Computed values

## V5S4 [I4/m], I-for-S substitution, 1 in every 12 substituted
DFT-PBEsol results
substitution energy: 3.05 eV

## La2PdSi3 [Pmm2], +1% (001) biaxial strain
PET-MAD-S 1.6 (machine-learned potential) results
volume per atom: 22.3 Å^3/atom

## SmAuGa [Pnma]
DFT-r2SCAN results
B0: 94 GPa

## ScPd4Al3 [R-3m]
PBEsol+DMFT at 600 K with a fixed double counting results
percentage of magnetic-ion-derived states at the poorer edge of the DMFT gap Eg, reported as 0 if Eg is zero or set by a wide band: 0.00 %